{"compound": "Cu3Pt4Sn", "space_group": "I4/mmm, tetragonal", "method": "r2SCAN", "unit cell volume [Å³]": 230.6, "number of atoms in the cell": 16}
{"compound": "In2Al4As5Sb", "space_group": "P3m1", "method": "HSE06", "unit cell volume (12 atoms) [Å³]": 308.2}
{"compound": "CdMgSe2", "space_group": "I-42d, tetragonal", "method": "rev-vdW-DF2", "unit cell volume [Å³]": 444.2, "number of formula units Z": 4}
{"compound": "CoFe3P2", "space_group": "P21/m, monoclinic", "method": "r2SCAN", "unit cell volume (12 atoms) [Å³]": 131.2, "volume per atom [Å³]": 10.93}
{"compound": "CsI4Y", "space_group": "C2/c, monoclinic", "method": "r2SCAN+rVV10", "unit cell volume (24 atoms) [Å³]": 1378}
{"compound": "Pt9Ti2Zr", "space_group": "P-3m1, trigonal", "method": "EAM (force field)", "unit cell volume [Å³]": 193.0, "number of formula units Z": 1, "volume per atom [Å³]": 16.08}
{"compound": "Rh4Ni3Ge", "space_group": "I4/mmm", "method": "MACE-MPA-0 (machine-learned potential)", "unit cell volume [Å³]": 208.0, "number of atoms in the cell": 16}
{"compound": "AuFrO2", "space_group": "Cmcm, orthorhombic", "method": "r2SCAN", "unit cell volume [Å³]": 415.4, "number of formula units Z": 4}
{"compound": "Na2Fe3O6", "space_group": "C2/m", "method": "r2SCAN+U+rVV10", "unit cell volume [Å³]": 249.3, "number of formula units Z": 2}
{"compound": "MnNiP2", "space_group": "Pmc21, orthorhombic", "method": "r2SCAN", "unit cell volume (8 atoms) [Å³]": 96.88, "volume per atom [Å³]": 12.11}
{"compound": "AuCs16Cu15Se16", "space_group": "C2/m, monoclinic", "method": "HSEsol", "unit cell volume [Å³]": 3128, "number of formula units Z": 2, "volume per atom [Å³]": 32.58}
{"compound": "fcc Ta", "method": "WC", "unit cell volume [Å³]": 73.35, "number of atoms in the cell": 4, "volume per atom [Å³]": 18.34}
{"compound": "Ba4Bi2O", "space_group": "I4mm, tetragonal", "method": "r2SCAN", "unit cell volume (14 atoms) [Å³]": 530.0}
{"compound": "Ag2AlBa", "space_group": "R-3m, rhombohedral", "method": "PBEsol", "unit cell volume (hexagonal axes, 12 atoms) [Å³]": 310.8}
{"compound": "MgO2Zn", "space_group": "C222, orthorhombic", "method": "PET-MAD-S 1.6 (machine-learned potential)", "unit cell volume [Å³]": 283.7, "number of formula units Z": 6, "volume per atom [Å³]": 11.82}
{"compound": "GeSi2Sn", "space_group": "R3m, rhombohedral", "method": "MACE-MPA-0 (machine-learned potential)", "unit cell volume (hexagonal axes, 12 atoms) [Å³]": 293.0, "volume per atom [Å³]": 24.41}
{"compound": "Mo2O8PbSr", "space_group": "I-4, tetragonal", "method": "PBEsol", "unit cell volume (24 atoms) [Å³]": 349.4}
{"compound": "Ti3CBi", "space_group": "Cmcm", "method": "r2SCAN", "unit cell volume (20 atoms) [Å³]": 323.2}
{"compound": "N11Si6Y3", "space_group": "P4bm, tetragonal", "method": "MACE-MPA-0+D3(BJ) (machine-learned potential)", "unit cell volume (40 atoms) [Å³]": 470.7}
{"compound": "Ge3SiW2", "space_group": "Amm2, orthorhombic", "method": "HSE06", "unit cell volume (12 atoms) [Å³]": 174.5}
{"compound": "Pd3V2", "space_group": "I4/mmm, tetragonal", "method": "MEAM (force field)", "unit cell volume [Å³]": 144.4, "number of formula units Z": 2}
{"compound": "Al4As3P", "space_group": "Pmm2, orthorhombic", "method": "GFN1-xTB (tight binding)", "unit cell volume [Å³]": 172.4, "number of formula units Z": 1}
{"compound": "Cl6CsCuTl", "space_group": "C2, monoclinic", "method": "r2SCAN+U+rVV10", "unit cell volume [Å³]": 567.4, "number of formula units Z": 2}
{"compound": "CNZr2", "space_group": "P4/mmm, tetragonal", "method": "LDA", "unit cell volume [Å³]": 48.17, "number of formula units Z": 1}
{"compound": "CdK4P2", "space_group": "R-3m, rhombohedral", "method": "r2SCAN", "unit cell volume (hexagonal axes, 21 atoms) [Å³]": 757.9}
{"compound": "HfN3VW", "space_group": "Imm2, orthorhombic", "method": "PET-OMat-S (machine-learned potential)", "unit cell volume (12 atoms) [Å³]": 128.8}
{"compound": "SiTa", "space_group": "Pnma, orthorhombic", "method": "r2SCAN", "unit cell volume (Z = 4) [Å³]": 121.5, "volume per atom [Å³]": 15.18}
{"compound": "Se3W", "space_group": "Pm-3m, cubic", "method": "HSE06", "unit cell volume (Z = 1) [Å³]": 117.1, "volume per atom [Å³]": 29.28}
{"compound": "At8CdMg3", "space_group": "I-42m, tetragonal", "method": "HSE06+D3", "unit cell volume [Å³]": 1077, "number of atoms in the cell": 24, "volume per atom [Å³]": 44.89}
{"compound": "TaRhCo4", "space_group": "F-43m", "method": "MACE-MPA-0 (machine-learned potential)", "unit cell volume (24 atoms) [Å³]": 299.5}
{"compound": "O2Sn", "space_group": "Cc, monoclinic", "method": "PBE", "unit cell volume [Å³]": 552.8, "number of atoms in the cell": 24, "volume per atom [Å³]": 23.03}
{"compound": "C3Ge4Sn3", "space_group": "Cm, monoclinic", "method": "LDA", "unit cell volume [Å³]": 356.4, "number of formula units Z": 2}